Computed values

Task: estimate the r²SCAN+SOC result for intermetallic SrRhAl$_6$ (P4/mmm, no. 123).
Answer: unit-cell volume (8 atoms) 157.8 Å³ and volume per atom 19.72 Å³